rhombohedral BaCoS2O8 (space group No. 148) | r2SCAN | unit-cell volume (hexagonal axes, 36 atoms): 452.9 Å³
rhombohedral CoHf3Te6 (space group No. 148) | r2SCAN | unit-cell volume (hexagonal axes, 30 atoms): 813.0 Å³
rutile SnO2 (space group No. 136) | r2SCAN | unit-cell volume: 72.52 Å³ | number of atoms in the cell: 6 | volume per atom: 12.09 Å³
EuHfO2(PO4) (space group Fmm2) | r2SCAN | unit-cell volume: 430.9 Å³ | number of formula units Z: 4
orthorhombic In2GaSb2As (space group No. 44) | PET-OMAD-S (machine-learned potential) | unit-cell volume (12 atoms): 364.5 Å³
rhombohedral ZnCoO2 (space group No. 166) | r2SCAN+U | unit-cell volume (hexagonal axes, Z = 3): 116.6 Å³
orthorhombic ZrPd6Pt2 (space group No. 71) | PBEsol | unit-cell volume: 272.0 Å³ | number of atoms in the cell: 18
CrB-type YSi | PBE | unit-cell volume: 173.2 Å³ | number of atoms in the cell: 8
trigonal Sc2Ta2W3Re2 (space group No. 164) | r2SCAN+rVV10 | unit-cell volume: 151.4 Å³ | number of formula units Z: 1 | volume per atom: 16.82 Å³
rocksalt ZrN (space group No. 225) | optB88-vdW | unit-cell volume (Z = 4): 97.13 Å³
Cd2ZnTe3 (space group Cmc21) | r2SCAN | unit-cell volume (Z = 4): 790.6 Å³
monoclinic Pu2OCl3 (space group No. 12) | r2SCAN+U | unit-cell volume (Z = 4): 585.1 Å³
monoclinic WNbMo2 (space group No. 12) | PBEsol | unit-cell volume (Z = 2): 127.1 Å³
orthorhombic SrAg2Hg (space group No. 63) | CHGNet 0.3.0 (machine-learned potential) | unit-cell volume: 402.6 Å³ | number of formula units Z: 4
tetragonal Sr4Mn3O8Cl2 (space group No. 139) | r2SCAN | unit-cell volume (Z = 2): 479.7 Å³
orthorhombic In2S2Te (space group No. 71) | TM | unit-cell volume (10 atoms): 265.1 Å³
orthorhombic Ag2OF (space group No. 51) | r2SCAN | unit-cell volume (16 atoms): 235.2 Å³ | volume per atom: 14.70 Å³
AgGaSe2 (space group C2/m) | PBEsol | unit-cell volume: 156.9 Å³ | number of formula units Z: 2
WTaTe4 (space group R3m) | r2SCAN+rVV10 | unit-cell volume (hexagonal axes): 477.5 Å³ | number of formula units Z: 3 | volume per atom: 26.53 Å³
tetragonal W2CrRh9 (space group No. 123) | r2SCAN | unit-cell volume: 167.6 Å³ | number of atoms in the cell: 12 | volume per atom: 13.97 Å³
hexagonal TaSi (space group No. 187) | HSE06 | unit-cell volume (2 atoms): 31.50 Å³
Pb4Be2S3Se3 (space group C2/m) | PBEsol | unit-cell volume (24 atoms): 619.6 Å³
tetragonal Zr3CuZn2 (space group No. 99) | PBEsol | unit-cell volume (6 atoms): 105.2 Å³
Pb2SnTi3O9 (space group Cmmm) | MACE-MPA-0 (machine-learned potential) | unit-cell volume: 374.2 Å³ | number of formula units Z: 2 | volume per atom: 12.47 Å³